Computed values

| Crystal | Space group | Functional | Result |
|---|---|---|---|
| Ir₂Nb₃Ti₃ | Pmm2 | SevenNet-0 (machine-learned potential) | softest optical mode frequency at q = 0 (negative if unstable) 71.90 cm^-1 |
| Ca3Ni8Zn | R3m | r²SCAN | compression modulus 112 GPa |